Calculated properties

Calculations on KBaSiP2 (space group Fmmm) with PBE yield a total magnetic moment per atom of 0.00 μB/atom.

With r2SCAN, we obtain for the Li-Ag-Al compound Li2AgAl (space group #216) a total magnetic moment per atom of 0.00 μB/atom.

With LDA, we obtain for CdSnP2 (space group Pmc21) a total magnetic moment per atom of 0.00 μB/atom.

With r²SCAN+rVV10, we obtain for the potassium magnesium indium antimonide KMgInSb2 (space group #62) a total magnetic moment per atom of 0.00 μB/atom.

With r²SCAN+rVV10, we obtain for TlLaCd2Se4 (space group R-3m) a total magnetic moment per atom of 0.00 μB/atom.

With r²SCAN+rVV10, we obtain for the cesium indium bromide CsInBr4 (space group #36) a total magnetic moment per atom of 0.00 μB/atom.

Calculations on Ba3Mg4Ge4 (space group I4/mmm) with r2SCAN yield a total magnetic moment per atom of 0.00 μB/atom.

With r2SCAN, we obtain for HfW3N (space group P4/nmm) a total magnetic moment per atom of 0.00 μB/atom.

Calculations on the Er-Sc-Ru compound ErScRu2 (space group #123) with PBEsol (remark: 4f moments left out) yield a total magnetic moment per atom of 0.00 μB/atom.

Calculations on KNiSn3 (space group Pm-3m) with r2SCAN yield a total magnetic moment per atom of 0.00 μB/atom.

With r2SCAN, we obtain for B2 NiGa (space group Pm-3m) a total magnetic moment per atom of 0.00 μB/atom.

Calculations on the zinc beryllium selenide ZnBeSe2 (space group #122) with r²SCANh yield a total magnetic moment per atom of 0.00 μB/atom.

Calculations on the Zr-Bi compound Zr3Bi (space group #82) with PBE yield a total magnetic moment per atom of 0.00 μB/atom.

With r²SCAN+U+rVV10, we obtain for Rb2MnCl6 (space group Fm-3m) a total magnetic moment per atom of 0.00 μB/atom.

Calculations on the cesium sodium chromium chloride Cs2NaCrCl6 (space group #225) with r²SCAN+U+rVV10 yield a total magnetic moment per atom of 0.00 μB/atom.

With r2SCAN, we obtain for the rubidium indium hydride RbInH2 (space group #141) a total magnetic moment per atom of 0.00 μB/atom.

Calculations on the yttrium nickel germanide Y2NiGe2 (space group #12) with PBEsol yield a total magnetic moment per atom of 0.00 μB/atom.

Calculations on the thallium niobium molybdenum sulfide Tl4NbMoS4 (space group #6) with rev-vdW-DF2 yield a total magnetic moment per atom of 0.00 μB/atom.

With r²SCAN+rVV10, we obtain for CdGeSe3 (space group #122) a total magnetic moment per atom of 0.00 μB/atom.

With r2SCAN, we obtain for the Na-Sc-Tl compound Na2ScTl (space group #225) a total magnetic moment per atom of 0.00 μB/atom.

Calculations on manganese oxyhydroxide (space group #12) with r2SCAN yield a total magnetic moment per atom of 0.00 μB/atom.

With r2SCAN, we obtain for the Zr-Sn compound Zr3Sn (space group #221) a total magnetic moment per atom of 0.00 μB/atom.

With r2SCAN, we obtain for NaCu3Mn4O12 (space group Im-3) a total magnetic moment per atom of 0.50 μB/atom.

With PBE, we obtain for ordered Na0.2Li0.8 (space group #87) a total magnetic moment per atom of 0.00 μB/atom.